{"compound": "Ni", "space_group": "Fm-3m", "method": "optB88-vdW", "conventional cell volume (4 atoms) [Å³]": 43.32}
{"compound": "La3IrPt intermetallic", "space_group": "C2/m", "method": "DFT-PBEsol", "unit-cell volume (Z = 4) [Å³]": 595.6}
{"compound": "cesium gallium cadmium chloride CsGaCdCl6", "space_group": "P312", "method": "DFT (r2SCAN)", "unit cell volume [Å³]": 288.7, "number of formula units Z": 1, "volume per atom [Å³]": 32.08}
{"compound": "La2ScMo intermetallic", "space_group": "Pmm2", "method": "MACE-MPA-0 (machine-learned potential)", "remark": "doubtful: it relaxed to a cell whose proportions differ from the given one's by over 8%", "unit cell volume (Z = 1) [Å³]": 105.7}
{"compound": "C7H8O9PbS", "space_group": "P-1", "method": "r2SCAN+rVV10", "cell volume V [Å³]": 509.1, "number of formula units Z": 2}
{"compound": "VPt", "space_group": "P4/nmm", "method": "r2SCAN+SOC", "volume of the unit cell (Z = 2) [Å³]": 57.66}
{"compound": "yttrium iridium oxide Y3IrO6", "space_group": "R-3", "method": "DFT (r2SCAN)", "volume of the conventional unit cell (hexagonal axes, Z = 6) [Å³]": 809.4}
{"compound": "scrutinyite (PbO2)", "method": "DFT-PBEsol", "unit-cell volume (12 atoms) [Å³]": 164.6}
{"compound": "epsilon-Ag3Sn", "space_group": "Pmmn", "method": "HISS", "cell volume V (8 atoms) [Å³]": 151.8}
{"compound": "zinc nickel aluminum phosphide ZnNi4AlP", "space_group": "P4/mmm", "method": "rVV10", "cell volume [Å³]": 86.17, "number of atoms in the cell": 7}
{"compound": "silver zinc tin telluride Ag2ZnSnTe4", "space_group": "I-4", "method": "DFT (r2SCAN)", "unit-cell volume (16 atoms) [Å³]": 515.0, "volume per atom [Å³]": 32.19}
{"compound": "Cs4Pd", "space_group": "I4/mmm", "method": "r2SCAN+rVV10", "unit cell volume [Å³]": 814.0, "number of formula units Z": 2}